Calculated properties

We ran EAM (force field) on monoclinic Ag7Cu (C2/m) and found that its unit-cell volume is 263.6 Å³, its number of atoms in the cell is 16 and its volume per atom is 16.47 Å³.
When Ag2CuIn3 (P3m1) is calculated with DFT-r2SCAN, the unit cell volume is 120.8 Å³, the number of atoms in the cell is 6 and the volume per atom is 20.13 Å³.